DFT results

r2SCAN+rVV10 run on C7H6CuN5 (P21) finished: energy above hull = 249 meV/atom, cohesive energy = 4.98 eV/atom, density = 1.93 g/cm³
r2SCAN run on NiCu3Ga (Cmcm) finished: unscreened plasma energy of free electrons = 6.02 eV, least unscreened plasma energy over polarisations = 5.30 eV, lowest plasmon = 13.07 eV, plasmonic quality −ε1/ε2 at 633 nm = 0.53, sunlight absorbed by an opaque piece = 31 %, daylight through a 10 nm film = 25 %
r2SCAN run on ScS (P63/mmc) finished: states at the Fermi level per eV per atom of its element (Sc 3d) = 0.70, states at the Fermi level per eV per atom of its element (S 3p) = 0.031
r2SCAN run on La2Pt4GeSb3 (P-4m2) finished: formation energy = -0.99 eV/atom
r2SCAN with spin–orbit coupling run on Bi2O(SO4)2 (P-1), hole transport (remark: The holes are so heavy that they may hop rather than move in bands, which the calculation assumes) finished: Seebeck coefficient at 300 K (doping 1e+18 per cm³) = 703 μV/K, Seebeck coefficient at 300 K (doping 1e+19 per cm³) = 505 μV/K, Seebeck coefficient at 300 K (doping 1e+20 per cm³) = 307 μV/K, Seebeck coefficient at 300 K (doping 1e+21 per cm³) = 120 μV/K
r2SCAN with spin–orbit coupling run on α-BaZn2As2, conduction-band electrons (remark: The undoped crystal's own electrons and holes change the coefficient by 10 μV/K or more up to 10¹⁸ per cm³ at 600 K and up to 10¹⁹ at 900 K, and the second set's often at heavier doping and lower temperature too. Those values hang on the gap, and on giving electrons and holes the same relaxation time. r2SCAN usually makes a gap too narrow. HSE06 gives these bands a gap of 0.72 eV) finished: highest power factor over relaxation time (600 K) = 13 ×10¹⁰ W/(m K² s), highest power factor over relaxation time (900 K) = 26 ×10¹⁰ W/(m K² s)
r2SCAN run on PaPuVO6 (P-31c) finished: sizes of spin moments (with spin-orbit coupling, Pu) = 3.66 μB, sizes of spin moments (with spin-orbit coupling, V) = 1.33 μB, net spin moment (with spin-orbit coupling) = 5.83 μB per formula unit
r2SCAN+rVV10 with HSE06 band edges run on zinc telluride (110) [F-43m] with a beryllium oxide (11-20) [P63mc] overlayer finished: valence offset (film less substrate) = -3.22 eV, conduction offset (film less substrate) = 4.34 eV
r2SCAN+U run on NaPu2F9 (Cc) finished: magnetic moment = 0.67 μB/atom
r2SCAN run on CeHO (R-3m) finished: volume = 14.9 Å³/atom
r2SCAN run on TaNb2Si2 (P4/mbm) finished: lattice constant a = 6.708 Å, lattice constant c = 3.504 Å, density = 8.910 g/cm³, mean distance to the nearest neighbour = 2.531 Å, mean distance from Si to its 9 nearest neighbours = 2.622 Å
PBEsol run on MgSnP2O8 (C2/m) finished: electron effective mass = 0.55 m_e
r2SCAN run on Hf6Ge11 (001) (P1) finished: surface energy = 1.40 J/m2
r2SCAN run on Ca4InO5 (I4/m) finished: unscreened plasma energy of free electrons = 2.22 eV, least unscreened plasma energy over polarisations = 0.62 eV, lowest plasmon = 1.86 eV, interband onset = 3.80 eV, width of clear window above plasmon = 1.94 eV, sunlight absorbed by an opaque piece = 74 %
r2SCAN run on ordered RhSbSe0.25S0.75 (R3) finished: hole mass (harmonic mean over directions) = 0.404 m_e
LDA run on HfZrRh2As2 (R3m) finished: computed smallest direct gap = 0.980 eV
r2SCAN run on Ti2PdAu (P4/mmm) finished: unscreened plasma energy of free electrons = 5.02 eV, least unscreened plasma energy over polarisations = 4.92 eV, lowest plasmon = 11.92 eV, plasmonic quality −ε1/ε2 at 633 nm = 0.23, sunlight absorbed by an opaque piece = 39 %, daylight through a 10 nm film = 30 %
r2SCAN+rVV10 run on MnTeS (R-3m) finished: sizes of spin moments (with spin-orbit coupling, Mn) = 3.31 μB, sizes of spin moments (with spin-orbit coupling, Te) = 0.20 μB
PET-OMat-S (machine-learned potential) run on Mg2Ru2P (P4/mbm) finished: lowest optical phonon at the zone centre (negative if imaginary) = 90.75 cm⁻¹
r2SCAN+rVV10 run on SrCaMgBr6 (P-31c) finished: computed least direct gap = 5.03 eV
r2SCAN run on Ca3Si2P4 (P21/c), T = 300 K finished: frequency below which heat is carried (50%) = 66 cm-1, frequency below which heat is carried (90%) = 148 cm-1
r2SCAN run on TiGeO4 (C2/m) finished: lowest optical phonon at the zone centre (negative if imaginary) = 118.2 cm⁻¹, mean lattice thermal conductivity at 300 K = 13.36 W/(m K), mean lattice thermal conductivity at 300 K with a single isotope of each element = 13.49 W/(m K)
r2SCAN with HSE06 band edges run on Mg6SnO8 (Fm-3m), Vac(O) defect, 24e site, x = 0.24, y = 0, z = 0, in the growth limit that most favours the defect (remark: further charges may be stable; The perfect crystal gains by a distortion that a defect or a carrier set off in another calculation, so it is probably unstable at 0 K, and these numbers are for the undistorted form) finished: formation energy with Fermi level in mid gap = 2.39 eV
r2SCAN run on MgNiB4 (Pbam) finished: interband ε2 (0.5 eV) = 41, interband ε2 (0.75 eV) = 27, interband ε2 (1 eV) = 16, interband ε2 (1.25 eV) = 13, interband ε2 (1.5 eV) = 12, interband ε2 (2 eV) = 12
LDA run on GaSBr (Pmn21) finished: volume = 23.7 Å³/atom
r2SCAN+rVV10 run on Tl8PbSnTe6 (I4/m) finished: magnetic moment = 0.00 μB/atom
PBEsol run on W2AlSi3 (P4mm) finished: shear modulus = 155 GPa, Young's modulus = 375 GPa
r2SCAN with spin–orbit coupling run on PbZrO3 (Imma), hole transport finished: Seebeck coefficient at 900 K (doping 1e+18 per cm³) = 716 μV/K, Seebeck coefficient at 900 K (doping 1e+19 per cm³) = 518 μV/K, Seebeck coefficient at 900 K (doping 1e+20 per cm³) = 323 μV/K, Seebeck coefficient at 900 K (doping 1e+21 per cm³) = 152 μV/K
r2SCAN run on ordered AlSb0.5As0.5 (P-4m2) finished: rms displacement along one axis (Al, 0 K) = 5.3 pm, rms displacement along one axis (Al, 300 K) = 9.7 pm, rms displacement along one axis (As, 0 K) = 4.2 pm, rms displacement along one axis (As, 300 K) = 9.0 pm, rms displacement along one axis (Sb, 0 K) = 3.8 pm, rms displacement along one axis (Sb, 300 K) = 9.1 pm
r2SCAN run on BaNb2O6 (C2221) finished: energy above hull = 7 meV/atom, cohesive energy = 6.66 eV/atom, density = 5.61 g/cm³ [lab value: BaNb2O6 (phase not stated): density = 5.44 g/cm³]
r2SCAN run on ScAu2Zn (P4/mmm) finished: reflectance (450 nm) = 53 %, reflectance (550 nm) = 56 %, reflectance (633 nm) = 57 %, reflectance (650 nm) = 59 %
r2SCAN run on Mn3Co (P4/mmm) finished: magnetic moment = 1.26 μB/atom